r2SCAN meta-GGA run on TiTa3C4 in No. 221 finished: temperature coefficient of resistivity at 300 K = 0.42 % per K, ρ(77 K) = 2.0 uOhm cm, electrical resistivity ρ at 300 K of a 8 nm wire oriented along the most favourable of the three axes = 21 uOhm cm, current-weighted MFP at 300 K = 5.2 nm, Drude scattering time τ at 300 K = 5.8 fs, κe (Wiedemann–Franz, 300 K) = 46 W/(m K)
r2SCAN meta-GGA run on Y2Ni2In in No. 65 finished: temperature coefficient of resistivity at 300 K = 0.35 % per K, ρ(77 K) = 3.2 uOhm cm, electrical resistivity ρ at 300 K of a 8 nm wire oriented along the most favourable of the three axes = 17 uOhm cm, current-weighted MFP at 300 K = 8.6 nm, Drude scattering time τ at 300 K = 15 fs, κe (Wiedemann–Franz, 300 K) = 41 W/(m K)
r2SCAN meta-GGA run on SrPd2As2 in No. 139 finished: temperature coefficient of resistivity at 300 K = 0.34 % per K, ρ(77 K) = 6.4 uOhm cm, electrical resistivity ρ at 300 K of a 8 nm wire oriented along the most favourable of the three axes = 31 uOhm cm, current-weighted MFP at 300 K = 5.4 nm, Drude scattering time τ at 300 K = 7.0 fs, κe (Wiedemann–Franz, 300 K) = 24 W/(m K)
r2SCAN meta-GGA run on Pr3NiGa10 in No. 47 finished: temperature coefficient of resistivity at 300 K = 0.35 % per K, ρ(77 K) = 7.1 uOhm cm, electrical resistivity ρ at 300 K of a 8 nm wire oriented along the most favourable of the three axes = 45 uOhm cm, current-weighted MFP at 300 K = 8.2 nm, Drude scattering time τ at 300 K = 11 fs, κe (Wiedemann–Franz, 300 K) = 20 W/(m K)
r2SCAN meta-GGA run on PdPt2Sn4 in R-3m finished: temperature coefficient of resistivity at 300 K = 0.34 % per K, ρ(77 K) = 2.4 uOhm cm, electrical resistivity ρ at 300 K of a 8 nm wire oriented along the most favourable of the three axes = 21 uOhm cm, current-weighted MFP at 300 K = 12 nm, Drude scattering time τ at 300 K = 11 fs, κe (Wiedemann–Franz, 300 K) = 63 W/(m K)
r2SCAN meta-GGA run on La2Ni2In in P4/mbm finished: temperature coefficient of resistivity at 300 K = 0.34 % per K, ρ(77 K) = 15 uOhm cm, electrical resistivity ρ at 300 K of a 8 nm wire oriented along the most favourable of the three axes = 63 uOhm cm, current-weighted MFP at 300 K = 2.6 nm, Drude scattering time τ at 300 K = 5.5 fs, κe (Wiedemann–Franz, 300 K) = 11 W/(m K)
r2SCAN meta-GGA run on Mo2Zn9Ga3 in No. 164 finished: temperature coefficient of resistivity at 300 K = 0.36 % per K, ρ(77 K) = 4.1 uOhm cm, electrical resistivity ρ at 300 K of a 8 nm wire oriented along the most favourable of the three axes = 39 uOhm cm, current-weighted MFP at 300 K = 8.0 nm, Drude scattering time τ at 300 K = 11 fs, κe (Wiedemann–Franz, 300 K) = 28 W/(m K)
PBEsol with spin–orbit coupling run on LaPt4In in No. 216 finished: temperature coefficient of resistivity at 300 K = 0.34 % per K, ρ(77 K) = 20 uOhm cm, electrical resistivity ρ at 300 K of a 8 nm wire oriented along the most favourable of the three axes = 110 uOhm cm, current-weighted MFP at 300 K = 3.0 nm, Drude scattering time τ at 300 K = 6.6 fs, κe (Wiedemann–Franz, 300 K) = 8.4 W/(m K)
PBEsol with spin–orbit coupling run on A15 V3Sb in No. 223 finished: temperature coefficient of resistivity at 300 K = 0.39 % per K, ρ(77 K) = 10 uOhm cm, electrical resistivity ρ at 300 K of a 8 nm wire oriented along the most favourable of the three axes = 120 uOhm cm, current-weighted MFP at 300 K = 3.4 nm, Drude scattering time τ at 300 K = 13 fs, κe (Wiedemann–Franz, 300 K) = 7.7 W/(m K)
r2SCAN meta-GGA run on Y2Ru in No. 140 finished: temperature coefficient of resistivity at 300 K = 0.35 % per K, ρ(77 K) = 8.3 uOhm cm, electrical resistivity ρ at 300 K of a 8 nm wire oriented along the most favourable of the three axes = 54 uOhm cm, current-weighted MFP at 300 K = 6.1 nm, Drude scattering time τ at 300 K = 11 fs, κe (Wiedemann–Franz, 300 K) = 18 W/(m K)
PBEsol with spin–orbit coupling run on osmium (Os) in No. 194 finished: temperature coefficient of resistivity at 300 K = 0.37 % per K, ρ(77 K) = 1.0 uOhm cm, electrical resistivity ρ at 300 K of a 8 nm wire oriented along the most favourable of the three axes = 8.8 uOhm cm, current-weighted MFP at 300 K = 7.9 nm, Drude scattering time τ at 300 K = 9.7 fs, κe (Wiedemann–Franz, 300 K) = 95 W/(m K)
r2SCAN meta-GGA run on Sc2AsSe in No. 194 finished: temperature coefficient of resistivity at 300 K = 0.38 % per K, ρ(77 K) = 3.0 uOhm cm, electrical resistivity ρ at 300 K of a 8 nm wire oriented along the most favourable of the three axes = 32 uOhm cm, current-weighted MFP at 300 K = 6.7 nm, Drude scattering time τ at 300 K = 14 fs, κe (Wiedemann–Franz, 300 K) = 28 W/(m K)
r2SCAN meta-GGA run on MgTi3N in Pm-3m finished: temperature coefficient of resistivity at 300 K = 0.40 % per K, ρ(77 K) = 4.1 uOhm cm, electrical resistivity ρ at 300 K of a 8 nm wire oriented along the most favourable of the three axes = 59 uOhm cm, current-weighted MFP at 300 K = 4.0 nm, Drude scattering time τ at 300 K = 12 fs, κe (Wiedemann–Franz, 300 K) = 19 W/(m K)
r2SCAN meta-GGA run on Sc8As4PS3 in No. 166 finished: temperature coefficient of resistivity at 300 K = 0.39 % per K, ρ(77 K) = 1.6 uOhm cm, electrical resistivity ρ at 300 K of a 8 nm wire oriented along the most favourable of the three axes = 40 uOhm cm, current-weighted MFP at 300 K = 10 nm, Drude scattering time τ at 300 K = 14 fs, κe (Wiedemann–Franz, 300 K) = 43 W/(m K)
PBEsol with spin–orbit coupling run on ordered Hf0.5Zr0.5Al2 in No. 216 finished: temperature coefficient of resistivity at 300 K = 0.38 % per K, ρ(77 K) = 4.9 uOhm cm, electrical resistivity ρ at 300 K of a 8 nm wire oriented along the most favourable of the three axes = 120 uOhm cm, current-weighted MFP at 300 K = 23 nm, Drude scattering time τ at 300 K = 56 fs, κe (Wiedemann–Franz, 300 K) = 20 W/(m K)
r2SCAN meta-GGA run on Zr3GaN in Cmcm finished: temperature coefficient of resistivity at 300 K = 0.38 % per K, ρ(77 K) = 4.4 uOhm cm, electrical resistivity ρ at 300 K of a 8 nm wire oriented along the most favourable of the three axes = 24 uOhm cm, current-weighted MFP at 300 K = 4.7 nm, Drude scattering time τ at 300 K = 9.9 fs, κe (Wiedemann–Franz, 300 K) = 22 W/(m K)